Calculated properties

Formula & Space group & Case & Theory & Remark & Result \\
\hline
ZnSnF₄ & P-1, triclinic & - & r2SCAN & - & highest longitudinal-optic (LO) polar mode frequency 503 cm-1 \\
LaYI₃Br₃ & R3, rhombohedral & - & HSE06 & - & E_f -1.92 eV per atom \\
C₂₈H₃₄N₈O₄Se₂ & P-1, triclinic & - & r2SCAN+rVV10 & - & distance to the convex hull 168 meV per atom; E_coh per atom 4.78 eV per atom; calculated density 1.73 g/cm^3 \\
Mg₃Te₂Se & Cc, monoclinic & lithium atom occupying a magnesium lattice site, site 4a at 0 0.07 0 & r2SCAN+rVV10 with HSE06 band edges & further charges may be stable & ZPL energy for electron capture by the 0 charge state 2.33 eV; Franck-Condon shift d_FC for capture of an electron by a center of charge 0 0.62 eV; mean phonon energy ħω for electron capture at q = 0 23 meV; lower bound on the Huang–Rhys factor S for electron capture in charge state 0 26.9; classical barrier for electron capture by multiphonon emission at a center of charge 0 1.16 eV; peak emission energy E_em for electron capture at charge 0 (if radiative) 1.70 eV \\
Ti₃SbN₃ & P4/mmm, tetragonal & no spin & r2SCAN & - & calculated density 5.75 g/cm^3; E_coh per atom 5.96 eV per atom; electronic DOS g(E_F) 0.296 per eV per atom \\
Y4As2PS & P2/m & - & r2SCAN & - & bare conduction-electron plasma energy E_p 3.96 eV; lowest plasmon energy 1.22 eV; photon-energy span of the clear window above the plasmon 0.30 eV; solar energy absorption of an opaque layer 62 %; visible transmittance T_vis at a film thickness of 10 nm 52 %; hyperbolic spectral bandwidth Δ(ħω) 0.00 eV \\
TaTe5 & Cmcm & - & r2SCAN+rVV10 & - & mean imaginary dielectric constant ε₂ due to interband transitions at wavelengths of 800 to 2500 nm 24 \\
BiAlO₂S & P4mm, tetragonal & - & HISS & - & calculated bandgap 3.43 eV \\
BaRh₂Sn & R-3m, rhombohedral & - & PBEsol & - & volume per atom 24.5 Å³ per atom \\
CaBeSi₂N₄ & I-4, tetragonal & - & r2SCAN & - & calculated density 3.24 g/cm^3; energy relative to competing phases 279 meV per atom; E_coh per atom 5.44 eV per atom \\
Ba2CrTiSe6 & P-3m1 & - & r2SCAN+rVV10 & - & magnetization M 0.00 μ_B/atom \\
YCu3P2 & C2/m & - & r2SCAN & - & real relative permittivity (n² − k²) at 633 nm 7.8; absorptive part ε_2 of the complex permittivity for 633 nm light 18 \\
Ag₅ZnAl₆ & C2/m, monoclinic & - & r2SCAN & - & 4d-projected local density of states at the Fermi level per eV per silver atom 0.063; 3d-projected local density of states at the Fermi level per eV per zinc atom 0.013; 3p-projected local density of states at the Fermi level per eV per aluminum atom 0.31 \\
CuAl₃O₆ & R-3, rhombohedral & - & r2SCAN+U & the magnetic order is undecided & magnetization M 0.20 μ_B/atom \\
CaLa₄Cu₆S₁₀ & P-1, triclinic & - & HSE06 & - & calculated bandgap 2.46 eV \\
amorphous Ga31In29Sn21Zn19 oxide & - & - & r2SCAN+rVV10 & a learned potential made the glass & ion-clamped dielectric constant 4.14; ε_static 13.7 \\
AgScSe2 & P3m1 & - & PBEsol & - & E_f -1.06 eV per atom \\
Nb5Ge3 & I4/mcm & (101) surface, ending in half a plane of Ge over Nb & r2SCAN & - & γ_surf 2.31 J m-2 \\
RbNaMg2Bi2 & P4mm & - & r2SCAN & - & unit-cell parameter a 4.817 Å; cell parameter along the c axis 8.756 Å \\
Sn₅GeSi₃C₃ & Cm, monoclinic & - & r2SCAN & - & density of electronic states g(E) within roughly 0.4 eV on either side of the Fermi level 0.089 states/eV per atom \\
Na₄CdP₂ & R-3m, rhombohedral & at 300 K & r2SCAN+rVV10 & - & cubic anharmonic force as a percentage of the harmonic force at classical thermal displacements 24; percentage share of four-phonon interactions in the scattering of heat-conducting phonons 9; percentage of lattice thermal conductivity from wave-like tunnelling 8 \\
NiCuTe & F-43m, cubic & at 20 GPa & LDA+SOC & - & density of electronic states g(E) within roughly 0.2 eV on either side of the Fermi level 0.426 states/eV per atom; ⟨v_F⟩ 6.954 10⁵ m/s \\
PtAg5 & P4/mmm & - & r2SCAN & - & calculated bandgap 0.00 eV \\
SrGe₂ & P6₃mc, hexagonal & - & r2SCAN & - & electric field gradient V_zz at Sr -0.72 ×10²¹ V/m²; electric field gradient asymmetry η at the strontium nucleus 0.00; modulus of the strontium nuclear quadrupole coupling e²Qq/h 5.30 MHz; highest NQR transition frequency for Sr 0.884 MHz \\
ordered SiSe₀.₅S₁.₅ & Cm, monoclinic & free holes & HSE06 with spin–orbit coupling & - & Seebeck coefficient S at room temperature and doping concentration 1e+18 cm⁻³ 636 μV K⁻¹; Seebeck coefficient S at room temperature and doping concentration 1e+19 cm⁻³ 438 μV K⁻¹; Seebeck coefficient S at room temperature and doping concentration 1e+20 cm⁻³ 246 μV K⁻¹; Seebeck coefficient S at room temperature and doping concentration 1e+21 cm⁻³ 77 μV K⁻¹ \\
tetragonal scheelite BiVO₄ & - & O 1s level, reference: IrO2, in space group 136 & r2SCAN & - & E_B referred to the valence-band maximum (VBM) 528.12 eV; core-level shift -1.88 eV; initial-state term of the binding energy shift ΔE_B -2.66 eV; relaxation contribution to the binding energy shift 0.78 eV \\
Pd(BF₄)F & P4/n, tetragonal & - & r2SCAN & - & lattice vibrational free energy at 50 K 73 meV per atom; lattice vibrational free energy at 100 K 70 meV per atom; lattice vibrational free energy at 200 K 57 meV per atom; lattice vibrational free energy at 298 K 37 meV per atom; lattice vibrational free energy at 600 K -59 meV per atom; lattice vibrational free energy at 1000 K -241 meV per atom \\
RbTlMn₂Br₆ & C2/c, monoclinic & - & r2SCAN+U+rVV10 & - & electric field gradient V_zz at Mn 3.18 ×10²¹ V/m²; electric field gradient asymmetry η at the manganese nucleus 0.70; modulus of the manganese nuclear quadrupole coupling e²Qq/h 25.3 MHz; highest NQR transition frequency for Mn 7.04 MHz \\
TiPt₃Al & C2/c, monoclinic & - & r2SCAN & - & imaginary part of the interband dielectric function at 3 eV 18; imaginary part of the interband dielectric function at 5 eV 9.5 \\
HfCoRhIn & F-43m & - & r2SCAN with spin–orbit coupling & - & μ_orb of Co (spins ∥ c) 0.066 Bohr magnetons; μ_orb of Rh (spins ∥ c) 0.021 Bohr magnetons; Co orbital magnetic moment (spin quantization axis along a) 0.063 Bohr magnetons \\
Mg₂SnZnO₄ & Pmm2, orthorhombic & - & r2SCAN+rVV10 & - & E_f -2.03 eV per atom \\
Co2ZnGa & P4/mmm & - & r2SCAN & - & modulus of the zinc nuclear quadrupole coupling e²Qq/h 5.33 MHz; highest NQR transition frequency for Zn 1.60 MHz; electric field gradient V_zz at Ga 0.41 ×10²¹ V/m²; electric field gradient asymmetry η at the gallium nucleus 0.00; modulus of the gallium nuclear quadrupole coupling e²Qq/h 1.69 MHz; highest NQR transition frequency for Ga 0.845 MHz \\